Computed values

## AsPTe3 in Cm
DFT (LDA) results
remark: doubtful: it includes the strain energy of another functional's geometry
mixing enthalpy with respect to C2/m As2Te3 and C2/m P2Te3: 4.631 meV per atom